Computed values

According to r2SCAN, K2LiBO3 [C2] has a potassium phonon band centre of 134 1/cm, a lithium phonon band centre of 462 1/cm, a boron phonon band centre of 881 1/cm and an oxygen phonon band centre of 432 1/cm.